{"formula": "Zr4Rh7Si6", "sg": "Im-3m", "xc": "r²SCAN with the coupling to phonons", "Sommerfeld coefficient γ in r2SCAN, with any correction for spin-orbit coupling [mJ/(mol K²)]": 17.52}
{"formula": "BeAl4", "sg": "I4/m", "case": "spin-orbit: if heavy", "xc": "r²SCAN with the coupling to phonons", "Sommerfeld coefficient γ in r2SCAN, with any correction for spin-orbit coupling [mJ/(mol K²)]": 6.28}
{"formula": "Y2In3", "sg": "Fdd2, no. 43", "xc": "r²SCAN with the coupling to phonons", "Sommerfeld coefficient γ in r2SCAN, with any correction for spin-orbit coupling [mJ/(mol K²)]": 11.75}
{"formula": "Sc2O", "sg": "I41/amd, no. 141", "xc": "r²SCAN with the coupling to phonons", "Sommerfeld coefficient γ in r2SCAN, with any correction for spin-orbit coupling [mJ/(mol K²)]": 3.32}
{"formula": "Sc5Sb4Te", "sg": "Immm, no. 71", "xc": "Eliashberg theory (on r²SCAN's linear response, with PBEsol's spin-orbit correction)", "Sommerfeld coefficient γ in r2SCAN, with any correction for spin-orbit coupling [mJ/(mol K²)]": 7.04, "superconducting temperature by anisotropic Eliashberg theory in r2SCAN, with any correction for spin-orbit coupling [K]": 0.0, "electron-phonon coupling λ in r2SCAN, with any correction for spin-orbit coupling": 0.14, "superconducting temperature by isotropic Eliashberg theory in r2SCAN, with any correction for spin-orbit coupling [K]": 0.0, "product of λ and the phonons' mean square energy [meV²]": 65.5, "logarithmic mean energy of the phonons that couple in r2SCAN, with any correction for spin-orbit coupling [meV]": 18.7}
{"formula": "BaSn3", "sg": "P63/mmc, no. 194", "xc": "Eliashberg theory (on r²SCAN's linear response, with PBEsol's spin-orbit correction)", "Sommerfeld coefficient γ in r2SCAN, with any correction for spin-orbit coupling [mJ/(mol K²)]": 5.86, "superconducting temperature by anisotropic Eliashberg theory in r2SCAN, with any correction for spin-orbit coupling [K]": 2.4, "electron-phonon coupling λ": 0.73, "superconducting temperature by isotropic Eliashberg theory [K]": 2.3, "spread of the superconducting gap over the Fermi surface in r2SCAN, with any correction for spin-orbit coupling [%]": 52, "London penetration depth without defects in r2SCAN, with any correction for spin-orbit coupling [nm]": 53}
{"formula": "TiNbB4", "sg": "P6/mmm, no. 191", "case": "spin-orbit: if heavy", "xc": "r²SCAN with the coupling to phonons", "Sommerfeld coefficient γ in r2SCAN, with any correction for spin-orbit coupling [mJ/(mol K²)]": 4.34}
{"formula": "CaGa", "sg": "Cmcm, no. 63", "xc": "r²SCAN with the coupling to phonons", "Sommerfeld coefficient γ in r2SCAN, with any correction for spin-orbit coupling [mJ/(mol K²)]": 3.41}